First-principles data

With r²SCAN+U, we obtain for Mo2O7Y2 (I4_1/a) an electron mass (in the ab plane) of 1.6 m_e and an electron mass (along c) of 2.6 m_e.
With r2SCAN meta-GGA, we obtain for TiSi2O6 (Pbca) an electron mass (along b) of 9.9 m_e, an electron mass (along a) of 12 m_e and an electron mass (along c) of 20 m_e.
With r²SCAN+U, we obtain for MnNiO8P2 (P2_1/m) an electron mass (along b) of 0.96 m_e and an electron mass (along a) of 7.0 m_e.
Calculations on HfN2TeTh (P2_1/m) with r2SCAN meta-GGA yield an electron mass (at 6° from the normal to the ab plane) of 0.61 m_e, an electron mass (along b) of 0.79 m_e and an electron mass (at 6° from a) of 2.1 m_e.
With r2SCAN meta-GGA, we obtain for AgAl2O6P (C2/c) an electron mass (at 2° from the normal to the ab plane) of 0.47 m_e, an electron mass (along b) of 0.53 m_e and an electron mass (at 2° from a) of 0.61 m_e.
With r²SCAN+U, we obtain for CdF6LiMo (P-31c) an electron mass (in the ab plane) of 0.61 m_e and an electron mass (along c) of 0.60 m_e.
Calculations on C18H20 (P2_1/c) with r²SCAN+rVV10 yield an electron mass (at 3° from a) of 1.5 m_e, an electron mass (at 3° from the normal to the ab plane) of 7.3 m_e and an electron mass (along b) of 17 m_e.
Calculations on Na3GaSe3 (P21/c) with r²SCAN+rVV10 yield an electron mass (along b) of 0.25 m_e, an electron mass (at 23° from a) of 0.25 m_e and an electron mass (at 23° from the normal to the ab plane) of 0.28 m_e.
Calculations on Bi2IO4Tm (P4/mmm) with r2SCAN meta-GGA yield an electron mass (in the ab plane) of 0.19 m_e and an electron mass (along c) of 0.45 m_e.
Calculations on NpPS4 (I4_1/acd) with r2SCAN meta-GGA yield an electron mass (in the ab plane) of 7.0 m_e and an electron mass (along c) of 8.8 m_e.
With r²SCAN+rVV10, we obtain for C12H15N3O (P-1) an electron mass (at 3° from b) of 3.4 m_e, an electron mass (at 11° from the normal to the bc plane) of 14 m_e and an electron mass (at 12° from c) of 30 m_e.
Calculations on Ba2Sr2Bi2Se (I4/mmm) with r²SCAN+rVV10 yield an electron mass (in the ab plane) of 0.23 m_e and an electron mass (along c) of 1.1 m_e.
With r²SCAN+rVV10, we obtain for C8H10Cl2O2Ru (P-1) an electron mass (at 9° from [111]) of 2.1 m_e and an electron mass (at 23° from a) of 5.2 m_e.
With r²SCAN+rVV10, we obtain for Ca2Cl9Cs3In (P-3m1) an electron mass (in the ab plane) of 6.7 m_e and an electron mass (along c) of 21 m_e.
With r2SCAN meta-GGA, we obtain for As2Ba2Fe2N (C2/m) an electron mass (at 7° from the normal to the ab plane) of 0.89 m_e, an electron mass (along b) of 1.8 m_e and an electron mass (at 7° from a) of 1.9 m_e.
Calculations on Na5CaH7 (Cmcm) with r2SCAN meta-GGA yield an electron mass (along b) of 0.36 m_e, an electron mass (along a) of 0.93 m_e and an electron mass (along c) of 4.5 m_e.
With r²SCAN+U, we obtain for KVCl2F (P4/mmm) an electron mass (in the ab plane) of 1.1 m_e.
With r²SCAN+U+rVV10, we obtain for HgTiVI6 (P312) an electron mass (in the ab plane) of 3.5 m_e and an electron mass (along c) of 2.6 m_e.
With r²SCAN+U, we obtain for orthorhombic As2Ni3O8 an electron mass (along b) of 0.37 m_e, an electron mass (along a) of 0.39 m_e and an electron mass (along c) of 0.40 m_e.
Calculations on C2NaO6Rb3 (P-3m1) with r2SCAN meta-GGA yield an electron mass (in the ab plane) of 0.67 m_e and an electron mass (along c) of 0.46 m_e.
Calculations on Ag2Cl5In (Cm) with r²SCAN+rVV10 yield an electron mass (at 6° from the normal to the bc plane) of 0.42 m_e and an electron mass (across that direction) of 0.46 m_e.
Calculations on BaMnNpO5 (C2/c) with r²SCAN+U yield an electron mass (at 3° from c) of 1.1 m_e, an electron mass (along b) of 4.0 m_e and an electron mass (at 3° from the normal to the bc plane) of 6.1 m_e.
Calculations on ClF3Ni (P1) with r²SCAN+U+rVV10 yield an electron mass (at 15° from b) of 9.7 m_e and an electron mass (at 5° from [10−1]) of 18 m_e.
Calculations on CdCoF6Tl2 (R-3m) with r²SCAN+U yield an electron mass (in the ab plane) of 0.58 m_e and an electron mass (along c) of 0.57 m_e.